First-principles data

Task: estimate the r2SCAN0 result for potassium lithium magnesium selenide (KLiMgSe2) (I-4m2, No. 119).
Answer: calculated direct band gap 4.666 eV

Task: estimate the MACE-MPA-0 (machine-learned potential) result for intermetallic CoPdPt (Imm2, No. 44).
Answer: B0 197 GPa

Q: What does r2SCAN+rVV10 give for Fm-3m Ac(110) on C2/c PaCl5(110)?
A: The d_min (film–substrate) is 2.90 Å and the interface dipole is -2.79 eV.

Task: estimate the r2SCAN with spin–orbit coupling result for electrons in Ca2PtO4 (Pbam).
Answer: Seebeck coefficient S at T = 900 K and doping concentration 1e+18 cm⁻³ -772 uV/K, Seebeck coefficient S at T = 900 K and doping concentration 1e+19 cm⁻³ -583 uV/K, Seebeck coefficient S at T = 900 K and doping concentration 1e+20 cm⁻³ -385 uV/K and Seebeck coefficient S at T = 900 K and doping concentration 1e+21 cm⁻³ -191 uV/K

Q: What does r2SCAN give for ordered Hf0.5Zr0.5Cr2 (F-43m, No. 216)?
A: The a-axis length is 7.081 Å.

Task: estimate the r2SCAN result for intermetallic Mg2Ni2Sn (C2/c, No. 15).
Answer: Fermi-level density of states g(EF) in the presence of SOC 0.49 per eV per atom

Task: estimate the HSE06 result for LaUO4 (R-3m).
Answer: calculated minimum direct band gap 2.95 eV

Task: estimate the r2SCAN+U result for rubidium sodium cobalt fluoride (Rb2NaCoF6) (Immm, No. 71).
Answer: conduction-band effective mass 31.00 m_e

Q: What does r2SCAN give for the (0001) surface of ZnRhF6 (R-3) (ending in half a plane of Zn over 3 F, from the bulk band edges)?
A: The surface EA is 8.25 eV.

Task: estimate the r2SCAN result for Al2 Se1 Si1 (I-42d, No. 122).
Answer: B0 66 GPa

Task: estimate the r2SCAN with spin–orbit coupling result for intermetallic ZrVAl (Imma, No. 74).
Answer: orbital magnetic moment of vanadium with spins along the b axis -0.031 μ_B and V orbital magnetic moment (spin quantization axis along c) -0.032 μ_B

Q: What does r2SCAN give for zirconium zinc antimonide (Zr5ZnSb3) (P63/mcm, No. 193)?
A: The average frequency weighted by the Zr partial VDOS is 162 cm-1, the average frequency weighted by the Zn partial VDOS is 169 cm-1 and the average frequency weighted by the Sb partial VDOS is 137 cm-1.